Crystal & Symmetry & System & Theory & Remark & Only stable charge [e] \\
\hline
c-In$_2$O$_3$ & - & Zr-on-In substitution paired with a Zr-on-In substitution & hybrid DFT (HSE06) & shallow levels aren't counted & 2 \\
hexagonal GaN & - & S-on-N substitution paired with a Mg-on-Ga substitution & hybrid DFT (HSE06) & shallow levels aren't counted & 0 \\
wurtzite ZnO & P63mc & Cl on O's site next to Mg on Zn's site & hybrid DFT (HSE06) & shallow levels aren't counted & 1 \\
diamond-cubic Ge & - & O interstitial paired with substitutional Si & hybrid DFT (HSE06) & shallow levels aren't counted & 0 \\
c-BN & - & S-on-N substitution paired with a Be-on-B substitution & hybrid DFT (HSE06) & shallow levels aren't counted & 0 \\